HgMnBr5 (P-1) was studied in r2SCAN+U+rVV10 shifted to the HSE06 gap, where its calculated absorption onset energy minus bandgap equals 0.28 eV, its direct absorption onset at α = 10 μm⁻¹ equals 1.56 eV, its direct absorption coefficient at 589 nm equals 18 per μm and its η_max of an ideal 0.5 μm thick solar cell (direct transitions only) equals 24.8 %.